Simulation summary

LiAgC2 (P-6m2) by r²SCAN -> calculated E_gap 1.51 eV
triclinic C₁₆H₃₀N₂NiO₁₀ (P1̄, No. 2) by r²SCAN+rVV10 -> absolute value of eQV_zz/h at the nickel nucleus 21.6 MHz, highest NQR transition frequency for Ni 11.0 MHz
ScZrCoAl3 (P-3m1), (11-22) surface by r²SCAN -> WF 3.99 eV
cubic Si(100)/defect chalcopyrite ZnIn₂Se₄(100) by r²SCAN+rVV10 -> W_sep 1.49 J m-2, closest atomic contact across the interface 2.29 Å, dipole-induced potential shift at the interface -0.83 eV
tetragonal Au₃CuCa₂Ge₄ (P4̄m2, No. 115) by r²SCAN -> bulk resistivity times mean free path along the axis where the product is largest 17.6 ×10⁻¹⁶ Ω m²
tetragonal ZnCN₂ (I4̄2d, No. 122) by r²SCAN -> frequency of the most intense IR-active phonon 2088 cm-1, intensity of the strongest IR band 2947 km/mol, total intensity of the IR-active modes 4229 km/mol, highest polar LO phonon frequency 2233 cm-1
tetragonal BaO2 (I4/mmm) by r²SCAN -> static dielectric constant κ 14.0; vs measured: static permittivity 10.7 (298 K, at 2 MHz)
monoclinic Zn₃Se₂S (Cc, No. 9) by r²SCAN (remark: signs depend on the cell's orientation) -> piezoelectric strain constant d31 0.3 pC/N, piezoelectric strain constant d32 0.3 pC/N, piezoelectric strain constant d33 -0.5 pC/N, piezoelectric strain constant d35 0.0 pC/N
tetragonal Pt₄YCaSi₄ (P4mm, No. 99) by r²SCAN -> ε″ (interband, 3 eV) 8.6, ε″ (interband, 5 eV) 7.6
rhombohedral InKC₂O₆ (R3̄, No. 148) by HSE06+BSE -> E_B of the lowest-lying direct exciton 2.264 eV, optical gap (lowest bright exciton) 4.927 eV, E_onset (α = 10 μm⁻¹) 4.782 eV, R(589 nm) 7.089 %, n(589 nm) 1.726
monoclinic Al₂Sr₂GeO₇ (P2₁, No. 4) by r²SCAN -> Kurtz–Perry effective second-harmonic generation coefficient d_KP 0.29 pm/V, d_max for E(2ω) ∥ E(ω) 0.39 pm/V, Miller's ratio 0.042 pm/V
F-43m BAs(110) on P42/mnm MgSb2O6(001), fit 2 by r²SCAN+rVV10 -> W_sep 2.93 J m-2, closest atomic contact across the interface 1.36 Å, dipole-induced potential shift at the interface -0.0646 eV